{"formula": "ordered Ga₀.₆₂₅Al₀.₃₇₅", "sg": "C2/m, no. 12", "xc": "r2SCAN", "reflectance (450 nm) [%]": 94, "reflectance (550 nm) [%]": 94, "reflectance (633 nm) [%]": 94, "reflectance (650 nm) [%]": 94}